DFT results

Task: estimate the r2SCAN+rVV10 result for HfGeF8 [Cccm].
Answer: conventional cell volume (40 atoms) 531.2 Å³

Q: What does DFT-r2SCAN give for Zn2Sn2PbTe5 [No. 107]?
A: The cell volume V (20 atoms) is 593.3 Å³.

Q: What does DFT-PBE give for Ge-III?
A: The volume of the unit cell (12 atoms) is 258.6 Å³.

Task: estimate the PET-OMat-S (machine-learned potential) result for Al7InN8 [No. 8].
Answer: unit cell volume 359.8 Å³ and number of atoms in the cell 32